Calculations on C26H22O10 (P-1) with r2SCAN+rVV10 yield an electron mass (along a) of 3.0 m_e and an electron mass (at 12° from b) of 42 m_e.
With DFT (r2SCAN), we obtain for BaV2O6 (P2_1/c) an electron mass (along b) of 1.0 m_e and an electron mass (at 17° from [101]) of 6.7 m_e.
Calculations on Ba3GaS4Br (Pnma) with r2SCAN+rVV10 yield an electron mass (along c) of 0.63 m_e, an electron mass (along b) of 0.66 m_e and an electron mass (along a) of 0.70 m_e.
With r2SCAN+rVV10, we obtain for C15H13BrCl2N2O3 (P-1) an electron mass (at 2° from a) of 4.4 m_e and an electron mass (at 5° from b) of 42 m_e.
With DFT (r2SCAN), we obtain for CoGeS (P2_1/c) an electron mass (at 9° from the normal to the ab plane) of 1.5 m_e, an electron mass (at 9° from a) of 3.1 m_e and an electron mass (along b) of 3.4 m_e.
Calculations on Ba(BrO3)2·H2O (C2/c) with DFT (r2SCAN) yield an electron mass (at 16° from c) of 0.83 m_e, an electron mass (at 16° from the normal to the bc plane) of 1.5 m_e and an electron mass (along b) of 14 m_e.
With r2SCAN+U, we obtain for Cs2NaTi3F12 (R-3m) an electron mass (in the ab plane) of 9.3 m_e and an electron mass (along c) of 34 m_e.
With r2SCAN+U, we obtain for Co2Ge3O8 (C2/m) an electron mass (along b) of 0.31 m_e, an electron mass (at 7° from c) of 0.36 m_e and an electron mass (at 7° from the normal to the bc plane) of 0.45 m_e.